Calculated properties

Formula  Space group  Method  Rigidity modulus [GPa]  Young modulus [GPa]  Poisson's coefficient ν  Density ρ [g/cc]  Bulk modulus −V(∂P/∂V) [GPa]  Universal elastic anisotropy (AU)
Zr6NiSb2  P-62m  r2SCAN  67.0  170  0.27  7.34  121  0.19